Q: What does r2SCAN+rVV10 give for Cs2 S4 Sn1 Zn1 [No. 15]?
A: The bulk modulus is 29 GPa.

Q: What does HSE06 + SOC give for holes in S8 Si2 Sr1 Y2 [No. 9] (remark: The holes are so heavy that they may hop rather than move in bands, which the calculation assumes)?
A: The Seebeck coefficient at 900 K (doping 1e+18 per cm³) is 782 μV/K, the Seebeck coefficient at 900 K (doping 1e+19 per cm³) is 584 μV/K, the Seebeck coefficient at 900 K (doping 1e+20 per cm³) is 386 μV/K and the Seebeck coefficient at 900 K (doping 1e+21 per cm³) is 191 μV/K.

Task: estimate the r2SCAN result for pyrochlore yttrium dititanate (100) (outermost layer a half layer of Y₂Ti₂, subsurface O).
Answer: outer atoms move out from slab middle (Y) 0.01 Å and outer atoms move out from slab middle (Ti) -0.48 Å

Q: What does r2SCAN give for Sc4Ti3O12 [P1]?
A: The nearest neighbours (Ti–O) is 1.86 Å and the nearest neighbours (Sc–O) is 2.04 Å.